With DFT-r2SCAN, we obtain for PuTc4As2 (Cmmm) a ⟨q_Bader⟩(Pu) of 1.42 e, a ⟨q_Bader⟩(Tc) of 0.03 e and a ⟨q_Bader⟩(As) of -0.78 e.